Formula & Space group & Method & Remark & Result \\
\hline
MoTlOCl4 & C2 & PBEsol+SOC & another spin order may be lower & net magnetic moment 1.00 μB/formula unit \\
rhombohedral CuMnS2 & R-3m & DFT-PBEsol & not the ground state & total magnetic moment per formula unit 4.00 μB \\
orthorhombic NdAuAs2 & Pnma & r2SCAN+rVV10 & 4f moments left out & net moment 0.00 μB per formula unit \\
cubic NiCo2Ge & Fm-3m & DFT-PBE & another spin order may be lower & magnetic moment 2.41 μB/formula unit \\
InBi & F-43m & r2SCAN+rVV10 & - & total spin moment 0.00 μB per formula unit \\
hexagonal Mn5CuBi3 & P6_3/mcm & DFT-PBE & another spin order may be lower & magnetic moment per formula unit 17.04 μB \\
FeAu4 & R-3m & DFT-PBE & another spin order may be lower & total magnetic moment 3.00 μB per formula unit \\
WNi9Zn2 & I4/mmm & DFT (r2SCAN) & the magnetic order is undecided & net magnetic moment 0.00 μB/formula unit \\